Computed values

1. Na3Ag3SbAs (R3m): HSE formation energy -0.32 eV per atom
2. MnAg3 (Pm-3m), on the lattice of MnPt3: r²SCAN bulk modulus 195 GPa